Calculated properties

Formula & Space group & Functional & Shear elastic modulus [GPa] & Modulus of elasticity [GPa] & Poisson's ratio & Density [g/cm3] & Bulk modulus (K) [GPa] & Universal anisotropy factor A$_U$ \\
\hline
LaPtIn$_4$ & #63 & r2SCAN meta-GGA & 33.4 & 87.6 & 0.31 & 9.10 & 76.6 & 0.78 \\